Simulation summary

Calculations on the (321) Ru₃Si₇ surface [Im3̄m] with PBEsol yield a surface energy σ of 1.72 J/m2.
With r2SCAN, we obtain for the (101) SrPd₂GaAl surface [P4/nmm] (terminated by a half-occupied layer of Sr, with PdGa beneath) a surface energy σ of 1.08 J/m2.
With PET-OMat-S (machine-learned potential), we obtain for the (101) Ti₂Rh₄Ni₂B surface [I4/mmm] (4.4 Å film) a surface energy σ of 1.94 J/m2.
Calculations on the (101̄2) Tl₂WO₄ surface [P3̄m1] with r²SCAN+rVV10 yield a surface energy σ of 0.31 J/m2.
With r2SCAN, we obtain for the (010) Fe₂GeO₅ surface [Pmc2₁] a surface energy σ of 0.57 J/m2.
Calculations on the (100) SrIn₂I₄ surface [C2/m] (12.2 Å film) with PBEsol yield a surface energy σ of 0.06 J/m2.
Calculations on the (100) Mg₂SeS surface [P4̄m2] with r2SCAN yield a surface energy σ of 0.60 J/m2.
With r2SCAN, we obtain for the (001) surface of CsNaCa2Re2O10 [P4/nmm] a surface energy σ of 0.09 J/m2.
With r2SCAN, we obtain for the (101) Nb₂MoRh surface [P4/mmm] (terminated by a half-occupied layer of Mo, with Nb beneath) a surface energy σ of 2.52 J/m2.
With r2SCAN, we obtain for the (01-12) surface of Na2MgMn2P2F2 [P-3m1] (remark: perhaps lowered by a distortion) a surface energy σ of 0.68 J/m2.
Calculations on the (100) surface of Pd2NiF8 [C2/m] (4.5 Å film) with MACE-MPA-0 (machine-learned potential) (remark: not the ground state) yield a surface energy σ of 0.84 J/m2.
With r²SCAN+rVV10, we obtain for the (210) K₃AgAl₄O₈ surface [P2₁/c] a surface energy σ of 1.32 J/m2.
With r2SCAN, we obtain for the (110) AgIn₅ surface [P4/mmm] (4.6 Å film) a surface energy σ of 0.53 J/m2.
With r2SCAN, we obtain for the (0001) Al₆WO₁₂ surface [R3̄] a surface energy σ of 0.10 J/m2.
With r2SCAN, we obtain for the (202̄1) Mn₂Fe₇ surface [P3̄m1] a surface energy σ of 2.35 J/m2.
With r²SCAN+rVV10, we obtain for the (001) InSbS surface [Pnma] a surface energy σ of 0.18 J/m2.